Simulation summary

Within PBEsol, Mn3Ga3C [Pbcm] is found to have a cell volume V (28 atoms) of 323.7 Å³.

PtLaSb [P6₃/mmc] was studied in SevenNet-0 (machine-learned potential), where its cell volume V equals 155.7 Å³, its number of formula units Z equals 2 and its volume per atom equals 25.95 Å³.

Within PET-OMat-S (machine-learned potential), Ni₂CoMnB₄ [Pm] is found to have a cell volume V (8 atoms) of 63.89 Å³.

Within PBEsol, Mg2Co4As3P [Amm2] is found to have a cell volume V of 284.1 Å³ and a number of atoms in the cell of 20.

Within r2SCAN, Ga₃NiCu₄Te₈ [P2] is found to have a cell volume V of 423.7 Å³ and a number of formula units Z of 1.

HfCdO₃ [C2/m] was studied in revPBE, where its cell volume V equals 291.4 Å³ and its number of atoms in the cell equals 20.

Within PBE, ScNiB2 [Pnma] is found to have a cell volume V of 165.1 Å³ and a number of atoms in the cell of 16.

K2PdNiH6 [P-3m1] was studied in r2SCAN, where its cell volume V (10 atoms) equals 135.8 Å³.